Calculated properties

orthorhombic Tm3ScS6 (thulium scandium sulfide) (space group F222) | r2SCAN meta-GGA | unit cell volume 1911 Å³ | number of atoms in the cell 80 | volume per atom 23.89 Å³
monoclinic Al6 As5 Ga4 P2 Sb3 (space group C2) | DFT (PBEsol) (remark: doubtful: it relaxed to a cell whose proportions differ from the given one's by over 8%) | unit cell volume 960.7 Å³ | number of atoms in the cell 40
orthorhombic Ge1 S3 Sn2 (space group Pnma) | r²SCAN+rVV10 | unit cell volume (Z = 4) 563.8 Å³
orthorhombic intermetallic Ra11Bi10 (space group Immm) | r²SCAN+rVV10 | unit cell volume 3743 Å³ | number of formula units Z 4
tetragonal intermetallic MgHf8 (space group I4/mmm) | r2SCAN meta-GGA | unit cell volume 401.6 Å³ | number of formula units Z 2 | volume per atom 22.31 Å³
orthorhombic intermetallic PaRhGa2 (space group Cmcm) | r2SCAN meta-GGA | unit cell volume 287.7 Å³ | number of atoms in the cell 16 | volume per atom 17.98 Å³
rhombohedral Ti5Au4C4 (titanium gold carbide) (space group R-3m) | r2SCAN meta-GGA | unit cell volume (hexagonal axes) 511.3 Å³ | number of formula units Z 3 | volume per atom 13.11 Å³
TaV2B6 (space group P6/mmm) | r2SCAN meta-GGA | unit cell volume 73.98 Å³ | number of formula units Z 1
hexagonal La5In3Br (lanthanum indium bromide) (space group P63/mcm) | r2SCAN meta-GGA | unit cell volume 583.2 Å³ | number of atoms in the cell 18 | volume per atom 32.40 Å³
Ba6NO3F2 (space group C2/m) | r²SCAN+D3(BJ)-ATM | unit cell volume (24 atoms) 516.4 Å³
orthorhombic Cs2TlAs (cesium thallium arsenide) (space group Amm2) | r²SCAN+rVV10 | unit cell volume (Z = 2) 342.0 Å³ | volume per atom 42.75 Å³
hexagonal intermetallic RhAl3 (space group P63/mmc) | PET-OMat-S (machine-learned potential) | unit cell volume 124.5 Å³ | number of atoms in the cell 8
orthorhombic VTa2NbC4 (vanadium tantalum niobium carbide) (space group Cmmm) | DFT (PBEsol) | unit cell volume (Z = 2) 167.6 Å³ | volume per atom 10.47 Å³
SnSiGe2 (space group Pmm2) | PET-OMAD-S (machine-learned potential) | unit cell volume (4 atoms) 99.01 Å³ | volume per atom 24.75 Å³
cubic AlSb (aluminum antimonide) (space group Pa-3) | PET-OMAD-S+D3(BJ) (machine-learned potential) | unit cell volume 405.8 Å³ | number of formula units Z 8 | volume per atom 25.36 Å³
orthorhombic Sr3In2P4 (strontium indium phosphide) (space group Pnnm) | SevenNet-l3i5 (machine-learned potential) | unit cell volume (Z = 2) 494.3 Å³ | volume per atom 27.46 Å³
tetragonal intermetallic PtNi3 (space group I4/mmm) | DFT (PBEsol) | unit cell volume 186.7 Å³ | number of atoms in the cell 16
CuAuLi8 (space group I41/a) | r²SCAN+SOC | unit cell volume 634.7 Å³ | number of atoms in the cell 40
Rb2MnSnS4 (space group I-42m) | MACE-MPA-0 (machine-learned potential) | unit cell volume (16 atoms) 448.3 Å³ | volume per atom 28.02 Å³
tetragonal LaC2 | r²SCAN+D3 | unit cell volume (6 atoms) 101.6 Å³
trigonal As1 Bi2 P1 Zr4 (space group P-3m1) | r2SCAN meta-GGA | unit cell volume (8 atoms) 180.5 Å³
tetragonal intermetallic Nb2WMo (space group P4/mmm) | r²SCAN+SOC | unit cell volume 66.97 Å³ | number of formula units Z 1
hexagonal BaSi2 (barium silicide) (space group P6/mmm) | rVV10+SOC | unit cell volume 77.64 Å³ | number of formula units Z 1 | volume per atom 25.88 Å³
trigonal HgHfN2 (mercury hafnium nitride) (space group P3m1) | SCAN+rVV10 | unit cell volume 55.21 Å³ | number of formula units Z 1